NiB2O4 (C2/c) by hybrid DFT (HSE06) -> HSE06 Young's modulus 306 GPa, modulus of elasticity in shear 122.3 GPa, bulk modulus K at the HSE06 level 204 GPa